Simulation summary

monoclinic Cs2BiCl5 in #12 / r2SCAN+rVV10 / mass density: 4.03 g/cc / cohesive energy E_c: 3.20 eV per atom
rhombohedral PbPtF6 in #148 / PBE / mass density: 7.53 g/cc / ΔE vs. competing phases: 21 meV/atom / cohesive energy E_c: 3.71 eV per atom [measured: PbPtF6 (BaGeF6 type, R-3m): density 7.98 g/cm³ (powder)]
orthorhombic Cs2SiP2 in #72 / r²SCAN / mass density: 3.53 g/cc / ΔE vs. competing phases: -119 meV/atom / cohesive energy E_c: 3.18 eV per atom
hexagonal SrPdPb in #189 / r²SCAN / mass density: 8.61 g/cc / cohesive energy E_c: 3.56 eV per atom / total DOS at the Fermi energy: 0.449 per eV per atom